DFT results

We ran r2SCAN on a dilute Cu solute in TiNb2Mo (space group F-43m) and found that its heat of solution of Cu is -0.26 eV, its heat of solution of Cu at saturation is 0.09 eV, its change of volume by one atom of Cu is -5.5 Å³ and its excess of the heat at saturation over that from the element is 0.35 eV. When Cu as a dilute alloying solute in cubic MoW2Ta (space group Fm-3m) is calculated with r2SCAN, the heat of solution of Cu is 1.53 eV, the heat of solution of Cu at saturation is 1.53 eV, the change of volume by one atom of Cu is -2.4 Å³ and the excess of the heat at saturation over that from the element is 0.00 eV.